Simulation summary

Ag$_2$MgGeTe$_4$ in I$\bar{4}$2m, No. 121 / r2SCAN+rVV10 / vibrational Helmholtz energy A$_{vib}$ at 50 K: 20 meV per atom / vibrational Helmholtz energy A$_{vib}$ at 100 K: 12 meV per atom / vibrational Helmholtz energy A$_{vib}$ at 200 K: -17 meV per atom / vibrational Helmholtz energy A$_{vib}$ at 298 K: -58 meV per atom / vibrational Helmholtz energy A$_{vib}$ at 600 K: -228 meV per atom / vibrational Helmholtz energy A$_{vib}$ at 1000 K: -512 meV per atom
cesium lithium titanium oxide Cs$_3$LiTi$_7$O$_{16}$ in P1, No. 1, O vacancy (VO), site 1a: 0.15 0.44 0.23 / DD-RSH-CAM (remark: further charges may be stable) / (+2/+1) level relative to the valence band maximum: 4.20 eV / (+2/+1) level's depth below the conduction band minimum: 2.07 eV
manganese vanadium oxide MnV$_3$O$_8$ in Cm, No. 8, absolute temperature 300 K / r2SCAN+U / percentage ratio of third-order to harmonic forces under classical thermal sampling: 18 / 4ph percentage of the scattering rate of heat-carrying modes: 8 / percentage of lattice thermal conductivity from wave-like tunnelling: 12
Na2Zn(OH)4 in P21/c / r2SCAN / K/μ: 1.92 / longitudinal elastic wave velocity (v$_l$): 4.54 km/s / v$_t$: 2.52 km/s / average speed of sound: 2.80 km/s / θ$_D$: 394 K / κ$_{min}$: 1.2 W m⁻¹ K⁻¹